Computed values

Task: estimate the r2SCAN+U result for NiMnO(BO3) (Pc).
Answer: shear modulus 73.8 GPa, modulus of elasticity 192 GPa, ν 0.30, ρ 4.68 g/cc, incompressibility K 155 GPa and A^U 0.74

Q: What does r²SCAN give for titanium sulfide (Ti5S2) (C2/c)?
A: The shear modulus is 60.1 GPa, the modulus of elasticity is 158 GPa, the ν is 0.32, the ρ is 4.72 g/cc, the incompressibility K is 143 GPa and the A^U is 0.33.

Task: estimate the HSE06 + SOC result for the Al0.8125Ga0.1875N/Al0.0625Ga0.9375N heterojunction, coherently strained to (0001)-oriented GaN (remark: this method failed a lab check: barrier for holes).
Answer: band offset VBM(Al0.8125Ga0.1875N) − VBM(Al0.0625Ga0.9375N) -0.385 eV

Q: What does r2SCAN+D4 give for chromium gallium carbide (P63/mmc)?
A: The elastic constant C33 is 291 GPa, the elastic constant C44 is 105 GPa and the elastic constant C66 is 85.8 GPa.

Q: What does r²SCAN give for ZnP2S6 (C2/c)?
A: The specific heat at constant volume at 298 K is 0.594 kJ/(kg K).

Q: What does HSE give for RbBaYWO6 (P4/nmm)?
A: The computed lowest direct bandgap is 3.92 eV.

Task: estimate the r2SCAN+rVV10 with HSE06 band edges result for an interstitial As atom in 2H-tungsten diselenide (P63/mmc) (growth conditions giving the lowest defect formation energy) (remark: further charges may be stable).
Answer: formation energy in the +3 charge state with the Fermi level at the valence band maximum 3.97 eV, formation energy in the +2 charge state with the Fermi level at the valence band maximum 3.85 eV, formation energy in the +1 charge state with the Fermi level at the valence band maximum 4.18 eV, formation energy in the 0 charge state with the Fermi level at the valence band maximum 4.34 eV and formation energy in the -1 charge state with the Fermi level at the valence band maximum 4.68 eV

Task: estimate the r²SCAN result for calcium cyanamide (R-3m).
Answer: compression modulus 76 GPa

When ThC (Fm-3m) is measured, the formation enthalpy is -125.5 kJ/mol (cubic, 298 K).
Task: estimate the r²SCAN result for rock salt thorium monocarbide (Fm-3m).
Answer: formation enthalpy -0.41 eV atom⁻¹

Task: estimate the r²SCAN result for BaBi7Ti6O24 (P1).
Answer: net spin moment 0.03 μB/atom

Q: What does r2SCAN+rVV10 give for Pnma TiSi(110) on P-4m2 CdZnTe2(112) [zincblende (110)]?
A: The shortest interatomic distance across the interface is 2.56 angstrom and the interface dipole Δ is -0.29 eV.

Task: estimate the r2SCAN+U result for calcium manganese oxide (Ca6MnO8) (Fm-3m).
Answer: mean on-site force constant Φii of Ca 156 N/m, mean on-site force constant Φii of Mn 368 N/m and mean on-site force constant Φii of O 151 N/m